Simulation summary

HfMo4Si3 (space group I4/mcm, no. 140) by GGA-PBE → unit cell volume 489.0 Å³, number of atoms in the cell 32, volume per atom 15.28 Å³